Formula; Space group; Functional; Result
GaSe3Si; P-31m; r2SCAN+rVV10 shifted to the HSE06 gap; "calculated offset of the absorption onset above the band gap 0.62 eV; energy at which direct absorption first reaches 10 per micrometre 2.35 eV; direct contribution to the absorption coefficient at 589 nm 0.29 per μm; ideal solar cell efficiency for a 0.5 μm thick absorber with direct absorption only 13.2 %"
Ba2MgSb2; Cmc21; r2SCAN+rVV10 shifted to the HSE06 gap; "calculated offset of the absorption onset above the band gap 0.29 eV; energy at which direct absorption first reaches 10 per micrometre 2.14 eV; direct contribution to the absorption coefficient at 589 nm 8.5 per μm; ideal solar cell efficiency for a 0.5 μm thick absorber with direct absorption only 23.3 %"
Rb3S8SnY3; R-3m; r2SCAN+rVV10 shifted to the HSE06 gap; "calculated offset of the absorption onset above the band gap 0.15 eV; energy at which direct absorption first reaches 10 per micrometre 3.50 eV; direct contribution to the absorption coefficient at 589 nm 1.4 per μm; ideal solar cell efficiency for a 0.5 μm thick absorber with direct absorption only 22.5 %"
BaPb2Te3; Immm; r2SCAN+rVV10 shifted to the HSE06 gap; "calculated offset of the absorption onset above the band gap 0.16 eV; energy at which direct absorption first reaches 10 per micrometre 2.06 eV"
HfMoO4; C2/m; r2SCAN+U shifted to the HSE06 gap; "calculated offset of the absorption onset above the band gap 0.02 eV; energy at which direct absorption first reaches 10 per micrometre 3.79 eV; direct contribution to the absorption coefficient at 589 nm 4.8 per μm; ideal solar cell efficiency for a 0.5 μm thick absorber with direct absorption only 23.3 %"
C5H5N2NaO4; P-1; r2SCAN+rVV10 shifted to the HSE06 gap; "calculated offset of the absorption onset above the band gap 0.52 eV; energy at which direct absorption first reaches 10 per micrometre 3.09 eV; direct contribution to the absorption coefficient at 589 nm 0.00 per μm"
CaCu3O13P3; P21/m; r2SCAN shifted to the HSE06 gap; "calculated offset of the absorption onset above the band gap 0.05 eV; energy at which direct absorption first reaches 10 per micrometre 1.31 eV; direct contribution to the absorption coefficient at 589 nm 34 per μm; ideal solar cell efficiency for a 0.5 μm thick absorber with direct absorption only 28.4 %"
I10PtY6; P-1; r2SCAN+rVV10 shifted to the HSE06 gap; "calculated offset of the absorption onset above the band gap 0.14 eV; energy at which direct absorption first reaches 10 per micrometre 1.44 eV; direct contribution to the absorption coefficient at 589 nm 12 per μm; ideal solar cell efficiency for a 0.5 μm thick absorber with direct absorption only 28.1 %"